DFT results

HfCoGe (#62)
functional: r2SCAN
formation energy: -0.63 eV per atom

Ti2Nb3B6 (Cmmm)
functional: r2SCAN
volume: 10.5 Å³ per atom

Sr₃Pt₂Zn₃ (#63)
functional: r2SCAN
elastic constant (C44): 17.6 GPa
elastic constant (C55): 27.4 GPa
elastic constant (C66): 20.5 GPa

Sn3TeSeS (P21/m)
functional: r2SCAN+rVV10
mean Bader charge (Sn): 0.86 e
mean Bader charge (Te): -0.72 e
mean Bader charge (Se): -0.84 e
mean Bader charge (S): -1.00 e

AgBiTe (#15)
functional: PBEsol
shear modulus (Hill average): 15.88 GPa
Young's modulus (Hill average): 41.29 GPa
Poisson's ratio (Hill average): 0.300
longitudinal speed of sound in a polycrystal: 2.505 km/s
transverse speed of sound in a polycrystal: 1.339 km/s
elastic Debye temperature: 147.1 K

TlBaAsS₄ (#11)
functional: r2SCAN+rVV10
nearest neighbours (As–S): 2.14 Å
nearest neighbours (Ba–S): 3.13 Å
nearest neighbours (Tl–S): 3.22 Å

Au₅Sn₂Sb₂ (#12)
functional: r2SCAN+rVV10
mean Bader basin volume (Au): 24.4 Å³
mean Bader basin volume (Sn): 21.0 Å³
mean Bader basin volume (Sb): 24.2 Å³

Ca₂P₂O₇ (#12)
functional: LDA
mean electronic relative permittivity: 2.798
long-wavelength refractive index (mean over directions): 1.673
experimental value: Ca2P2O7 (phase not stated): refractive index 1.585 (at 589 nm)

VRh (P2/m), (001) surface, 6.5 Å film
functional: r2SCAN
density of states within about 0.2 eV of the Fermi level: 1.156 states/eV per atom

YbCo₂Al₈ (#55)
functional: r2SCAN
shear modulus: 78.7 GPa
Young's modulus: 190 GPa
Poisson ratio: 0.21
density: 4.88 g/cm³
hydrostatic bulk modulus: 109 GPa
universal anisotropy index: 0.06

MgGa₂O₄ (001)–Ru (0001) interface
functional: r2SCAN+rVV10
remark: this method failed a lab check: a work of adhesion's change between two substrates
work of separation: 1.31 J/m²
work of adhesion (at most twice the metal's surface energy): 1.31 J/m²
contact angle: 127 degrees

K₂VO(P₂O₇) (#100)
functional: r2SCAN+U and HSE06
electronic permittivity: 2.51
ionic permittivity: 3.63
refractive index: 1.58
birefringence: 0.061
reflectance below the gap: 0.051
electronic polarisability: 14.8 Å³ per formula unit

Sr2IrZn3Sn4 (P-4m2)
functional: r2SCAN
plasma frequency: 4.87 eV
rms Fermi velocity: 7.40 ×10⁵ m/s
resistivity times mean free path: 16.6 ×10⁻¹⁶ Ω m²
lowest plasma frequency: 3.16 eV
highest plasma frequency: 5.53 eV
resistivity times mean free path along best axis: 13.3 ×10⁻¹⁶ Ω m²

ZrVGe (#139), neutral missing Zr atom (Va_Zr), at the Zr-rich extreme
functional: r2SCAN
unrelaxed formation energy: 4.71 eV

SiBCP (#156)
functional: TASK
calculated excess of the least direct gap over the band gap in TASK: 1.84 eV

GdCuSn (#186)
functional: r2SCAN
states at Fermi level with spin-orbit coupling: 0.11 per eV per atom